DFT results

YPd₂ in P6/mmm | r2SCAN | resistivity times mean free path along worst axis: 24.1 ×10⁻¹⁶ Ω m²